r2SCAN+U shifted to the HSE06 gap run on ZnFeSiO₄ (space group Cmcm, no. 63) finished: computed absorption edge offset above Eg = 2.27 eV, photon energy at which the direct absorption coefficient reaches 10 μm⁻¹ = 5.47 eV, direct absorption coefficient at 589 nm = 0.00 per μm, theoretical maximum power conversion efficiency of a 0.5 μm thick solar cell from direct absorption = 0.3 %
r2SCAN+rVV10 shifted to the HSE06 gap run on MgAl₂Se₄ (space group R3̄m, no. 166) finished: computed absorption edge offset above Eg = 1.08 eV, photon energy at which the direct absorption coefficient reaches 10 μm⁻¹ = 4.19 eV, direct absorption coefficient at 589 nm = 0.13 per μm, theoretical maximum power conversion efficiency of a 0.5 μm thick solar cell from direct absorption = 8.0 %
r2SCAN+rVV10 shifted to the HSE06 gap run on Ba₂LaGaS₅ (space group Cmc2₁, no. 36) finished: computed absorption edge offset above Eg = 0.20 eV, photon energy at which the direct absorption coefficient reaches 10 μm⁻¹ = 4.13 eV, direct absorption coefficient at 589 nm = 0.00 per μm, theoretical maximum power conversion efficiency of a 0.5 μm thick solar cell from direct absorption = 9.8 %
r2SCAN+rVV10 shifted to the HSE06 gap run on EuHgSnS₄ (space group Ama2, no. 40) finished: computed absorption edge offset above Eg = 0.06 eV, photon energy at which the direct absorption coefficient reaches 10 μm⁻¹ = 1.76 eV, direct absorption coefficient at 589 nm = 16 per μm, theoretical maximum power conversion efficiency of a 0.5 μm thick solar cell from direct absorption = 28.7 %
r2SCAN+rVV10 shifted to the HSE06 gap run on TiSe₃ (space group P2₁/m, no. 11) finished: computed absorption edge offset above Eg = 0.63 eV, photon energy at which the direct absorption coefficient reaches 10 μm⁻¹ = 1.45 eV, direct absorption coefficient at 589 nm = 15 per μm, theoretical maximum power conversion efficiency of a 0.5 μm thick solar cell from direct absorption = 10.1 %
r2SCAN+rVV10 shifted to the HSE06 gap run on AgBiP₂S₆ (space group P1̄, no. 2) finished: computed absorption edge offset above Eg = 0.64 eV, photon energy at which the direct absorption coefficient reaches 10 μm⁻¹ = 3.13 eV, direct absorption coefficient at 589 nm = 0.00 per μm, theoretical maximum power conversion efficiency of a 0.5 μm thick solar cell from direct absorption = 9.3 %
r2SCAN shifted to the HSE06 gap run on Tl₃Mg₂US₆ (space group C2/m, no. 12) finished: computed absorption edge offset above Eg = 0.61 eV, photon energy at which the direct absorption coefficient reaches 10 μm⁻¹ = 3.05 eV, direct absorption coefficient at 589 nm = 0.00 per μm, theoretical maximum power conversion efficiency of a 0.5 μm thick solar cell from direct absorption = 7.7 %
r2SCAN+rVV10 shifted to the HSE06 gap run on Rb2HgAuCl6 (space group C2/m) finished: computed absorption edge offset above Eg = 0.28 eV, photon energy at which the direct absorption coefficient reaches 10 μm⁻¹ = 1.50 eV, direct absorption coefficient at 589 nm = 0.00 per μm, theoretical maximum power conversion efficiency of a 0.5 μm thick solar cell from direct absorption = 9.2 %
r2SCAN+U+rVV10 shifted to the HSE06 gap run on HgCrBr₃ (space group R3̄, no. 148) finished: computed absorption edge offset above Eg = 0.11 eV, photon energy at which the direct absorption coefficient reaches 10 μm⁻¹ = 2.04 eV, direct absorption coefficient at 589 nm = 9.1 per μm, theoretical maximum power conversion efficiency of a 0.5 μm thick solar cell from direct absorption = 23.4 %
r2SCAN+rVV10 shifted to the HSE06 gap run on RhTeCl (space group C2/m, no. 12) finished: computed absorption edge offset above Eg = 0.18 eV, photon energy at which the direct absorption coefficient reaches 10 μm⁻¹ = 2.20 eV, direct absorption coefficient at 589 nm = 7.8 per μm, theoretical maximum power conversion efficiency of a 0.5 μm thick solar cell from direct absorption = 24.4 %
r2SCAN+rVV10 shifted to the HSE06 gap run on AcGaSe₃ (space group C2/m, no. 12) finished: computed absorption edge offset above Eg = 0.41 eV, photon energy at which the direct absorption coefficient reaches 10 μm⁻¹ = 3.31 eV, direct absorption coefficient at 589 nm = 0.00 per μm, theoretical maximum power conversion efficiency of a 0.5 μm thick solar cell from direct absorption = 9.4 %
r2SCAN shifted to the HSE06 gap run on Na₆WP₄ (space group P6₃mc, no. 186) finished: computed absorption edge offset above Eg = 0.04 eV, photon energy at which the direct absorption coefficient reaches 10 μm⁻¹ = 2.07 eV, direct absorption coefficient at 589 nm = 16 per μm, theoretical maximum power conversion efficiency of a 0.5 μm thick solar cell from direct absorption = 23.9 %
r2SCAN+U shifted to the HSE06 gap run on SrCmVO4 (space group Aem2) finished: computed absorption edge offset above Eg = 0.09 eV, photon energy at which the direct absorption coefficient reaches 10 μm⁻¹ = 2.72 eV, direct absorption coefficient at 589 nm = 0.00 per μm, theoretical maximum power conversion efficiency of a 0.5 μm thick solar cell from direct absorption = 10.8 %
r2SCAN shifted to the HSE06 gap run on GdMg₂MnH₈ (space group P3̄m1, no. 164) finished: computed absorption edge offset above Eg = 0.65 eV, photon energy at which the direct absorption coefficient reaches 10 μm⁻¹ = 2.90 eV, direct absorption coefficient at 589 nm = 0.00 per μm, theoretical maximum power conversion efficiency of a 0.5 μm thick solar cell from direct absorption = 9.7 %
r2SCAN+rVV10 shifted to the HSE06 gap run on Cs₂CuSb (space group Cmcm, no. 63) finished: computed absorption edge offset above Eg = 0.12 eV, photon energy at which the direct absorption coefficient reaches 10 μm⁻¹ = 2.13 eV, direct absorption coefficient at 589 nm = 6.1 per μm, theoretical maximum power conversion efficiency of a 0.5 μm thick solar cell from direct absorption = 20.9 %
r2SCAN+rVV10 shifted to the HSE06 gap run on K₂P₃ (space group Fddd, no. 70) finished: computed absorption edge offset above Eg = 0.27 eV, photon energy at which the direct absorption coefficient reaches 10 μm⁻¹ = 1.99 eV, theoretical maximum power conversion efficiency of a 0.5 μm thick solar cell from direct absorption = 21.3 %
r2SCAN shifted to the HSE06 gap with spin–orbit coupling run on NaSbTe₂ (space group R3̄m, no. 166) finished: computed absorption edge offset above Eg = 0.25 eV, photon energy at which the direct absorption coefficient reaches 10 μm⁻¹ = 1.45 eV, direct absorption coefficient at 589 nm = 36 per μm, theoretical maximum power conversion efficiency of a 0.5 μm thick solar cell from direct absorption = 24.8 %
r2SCAN shifted to the HSE06 gap run on Na₄Y₃TiS₈ (space group R3̄m, no. 166) finished: computed absorption edge offset above Eg = 0.19 eV, photon energy at which the direct absorption coefficient reaches 10 μm⁻¹ = 4.37 eV, direct absorption coefficient at 589 nm = 0.00 per μm, theoretical maximum power conversion efficiency of a 0.5 μm thick solar cell from direct absorption = 7.3 %
r2SCAN+rVV10 shifted to the HSE06 gap run on BaZn₂As₂ (space group Fddd, no. 70) finished: computed absorption edge offset above Eg = 0.92 eV, photon energy at which the direct absorption coefficient reaches 10 μm⁻¹ = 1.98 eV, direct absorption coefficient at 589 nm = 19 per μm, theoretical maximum power conversion efficiency of a 0.5 μm thick solar cell from direct absorption = 13.7 %
r2SCAN+rVV10 shifted to the HSE06 gap run on C16H8N2 (space group P-1) finished: computed absorption edge offset above Eg = 0.08 eV, photon energy at which the direct absorption coefficient reaches 10 μm⁻¹ = 2.12 eV, theoretical maximum power conversion efficiency of a 0.5 μm thick solar cell from direct absorption = 17.5 %
r2SCAN shifted to the HSE06 gap with spin–orbit coupling run on Bi₂Te₃ (space group R3̄c, no. 167) finished: computed absorption edge offset above Eg = 0.09 eV, photon energy at which the direct absorption coefficient reaches 10 μm⁻¹ = 1.03 eV, direct absorption coefficient at 589 nm = 77 per μm, theoretical maximum power conversion efficiency of a 0.5 μm thick solar cell from direct absorption = 11.4 %
r2SCAN+U shifted to the HSE06 gap run on CaMg₁₄TiO₁₆ (space group Pmmm, no. 47) finished: computed absorption edge offset above Eg = 2.41 eV, photon energy at which the direct absorption coefficient reaches 10 μm⁻¹ = 4.20 eV, direct absorption coefficient at 589 nm = 0.024 per μm, theoretical maximum power conversion efficiency of a 0.5 μm thick solar cell from direct absorption = 0.7 %
r2SCAN shifted to the HSE06 gap run on Pd₂GeO₆ (space group Pnnm, no. 58) finished: computed absorption edge offset above Eg = 0.24 eV, photon energy at which the direct absorption coefficient reaches 10 μm⁻¹ = 2.43 eV, direct absorption coefficient at 589 nm = 2.7 per μm, theoretical maximum power conversion efficiency of a 0.5 μm thick solar cell from direct absorption = 18.9 %
r2SCAN+rVV10 shifted to the HSE06 gap run on Rb2U3SnS8 (space group R3m) finished: computed absorption edge offset above Eg = 0.14 eV, photon energy at which the direct absorption coefficient reaches 10 μm⁻¹ = 2.32 eV, direct absorption coefficient at 589 nm = 0.00 per μm, theoretical maximum power conversion efficiency of a 0.5 μm thick solar cell from direct absorption = 16.2 %
r2SCAN+rVV10 shifted to the HSE06 gap run on Ag₂PdBr₂Cl₂ (space group Cmce, no. 64) finished: computed absorption edge offset above Eg = 0.22 eV, photon energy at which the direct absorption coefficient reaches 10 μm⁻¹ = 3.04 eV, direct absorption coefficient at 589 nm = 0.17 per μm, theoretical maximum power conversion efficiency of a 0.5 μm thick solar cell from direct absorption = 16.8 %
r2SCAN shifted to the HSE06 gap run on Ca₃USc₂As₆ (space group C2/m, no. 12) finished: computed absorption edge offset above Eg = 0.13 eV, photon energy at which the direct absorption coefficient reaches 10 μm⁻¹ = 1.85 eV, direct absorption coefficient at 589 nm = 23 per μm, theoretical maximum power conversion efficiency of a 0.5 μm thick solar cell from direct absorption = 28.6 %
r2SCAN+rVV10 shifted to the HSE06 gap run on BaCuCrTe3 (space group P21/m) finished: computed absorption edge offset above Eg = 0.20 eV, photon energy at which the direct absorption coefficient reaches 10 μm⁻¹ = 1.65 eV, direct absorption coefficient at 589 nm = 23 per μm, theoretical maximum power conversion efficiency of a 0.5 μm thick solar cell from direct absorption = 15.8 %
r2SCAN+rVV10 shifted to the HSE06 gap run on Cs₄InSbCl₁₂ (space group P4/mmm, no. 123) finished: computed absorption edge offset above Eg = 0.28 eV, photon energy at which the direct absorption coefficient reaches 10 μm⁻¹ = 6.04 eV, direct absorption coefficient at 589 nm = 0.00 per μm, theoretical maximum power conversion efficiency of a 0.5 μm thick solar cell from direct absorption = 11.8 %
r2SCAN+rVV10 shifted to the HSE06 gap run on gamma-CsPbI₃ (space group Pnma, no. 62) finished: computed absorption edge offset above Eg = 0.09 eV, photon energy at which the direct absorption coefficient reaches 10 μm⁻¹ = 2.96 eV, direct absorption coefficient at 589 nm = 0.00 per μm, theoretical maximum power conversion efficiency of a 0.5 μm thick solar cell from direct absorption = 13.9 %
r2SCAN shifted to the HSE06 gap run on Ag₂BiGaS₄ (space group Pmn2₁, no. 31) finished: computed absorption edge offset above Eg = 0.46 eV, photon energy at which the direct absorption coefficient reaches 10 μm⁻¹ = 2.79 eV, direct absorption coefficient at 589 nm = 0.00 per μm, theoretical maximum power conversion efficiency of a 0.5 μm thick solar cell from direct absorption = 12.2 %
r2SCAN+rVV10 shifted to the HSE06 gap run on CsAgBr₆ (space group P1̄, no. 2) finished: computed absorption edge offset above Eg = 0.20 eV, photon energy at which the direct absorption coefficient reaches 10 μm⁻¹ = 1.36 eV, direct absorption coefficient at 589 nm = 21 per μm, theoretical maximum power conversion efficiency of a 0.5 μm thick solar cell from direct absorption = 23.8 %
r2SCAN+rVV10 shifted to the HSE06 gap run on WTe2 (space group P-6m2) finished: computed absorption edge offset above Eg = 0.03 eV, photon energy at which the direct absorption coefficient reaches 10 μm⁻¹ = 1.49 eV, direct absorption coefficient at 589 nm = 19 per μm, theoretical maximum power conversion efficiency of a 0.5 μm thick solar cell from direct absorption = 32.4 %